Simulation summary

crystal; space group; functional; energy separation between the two highest valence bands [eV]
Ag5GaCl8; I-4; r2SCAN+rVV10; 0.44
CdTl₃Cs₃Cl₈; R-3m, #166; r2SCAN+rVV10; 0.00
Ag₄TeO₅; C2/c, #15; r²SCAN; 0.00
Tl5At2F3; C2/m; r2SCAN+rVV10; 0.48
CuRbS; Pnma, #62; r2SCAN+rVV10; 0.00
Al₂HgCl₈; C2/c, #15; r2SCAN+rVV10; 0.00
K₃PoF; Pm-3m, #221; r2SCAN+rVV10; 0.00
Zr₂AgF₁₁; Ibam, #72; r²SCAN; 0.00
Pd₂CdNa₂O₆; C2/m, #12; r²SCAN; 0.16
Ba₄As₂Te; I4₁/amd, #141; r2SCAN+rVV10; 0.31
Ti₃ZnNa₂O₈; R3m, #160; r²SCAN; 0.00
InScSr₂Se₅; Cmc2₁, #36; r2SCAN+rVV10; 0.00